Computed values

Ni9Fe in P4/m / DFT-r2SCAN / net magnetic moment per formula unit: 9.42 μB
TiP2O6S in Fdd2 / r2SCAN+rVV10 / net magnetic moment: 0.00 μB per formula unit
Co7Fe9 in Pm-3m / DFT-r2SCAN / total spin moment: 38.55 μB/formula unit
CrCo3 in Pmmn / vdW-DF-cx / total magnetic moment: 0.88 μB/formula unit
GdNaI4 in P2/m / DFT-r2SCAN / total magnetic moment per formula unit: 0.00 μB
Fe2MnSiN4 in Pmn2_1 / DFT-r2SCAN / total spin moment: 0.00 μB per formula unit
ZnMnP7 in P1 / DFT-r2SCAN / magnetic moment: 0.00 μB/formula unit
Mo7Co5N12 in P-31m / DFT-r2SCAN (remark: the magnetic order is undecided) / total spin moment per formula unit: 3.05 μB
CoFe3 in Immm / DFT-r2SCAN / net magnetic moment: 9.87 μB per formula unit
Na2ZrS3 in C2/m / B3LYP / magnetic moment: 0.00 μB/formula unit
BiFeO4 in P2/c / r2SCAN+U / net magnetic moment: 0.00 μB/formula unit
rutile VO2 in P42/mnm / PBEsol+SOC / total spin moment per formula unit: 1.00 μB